First-principles data

Crystal  Symmetry  Method  ε$_{2}$^inter(0.5 eV)  ε$_{2}$^inter(0.75 eV)  ε$_{2}$^inter(1 eV)  ε$_{2}$^inter(1.25 eV)  ε$_{2}$^inter(1.5 eV)  ε$_{2}$^inter(2 eV)
Hf$_{3}$Ni$_{2}$RhAl$_{3}$  P-62m  r²SCAN  40  33  19  18  20  30
PdRh$_{3}$Te$_{6}$  R3  r²SCAN  50  41  29  24  20  20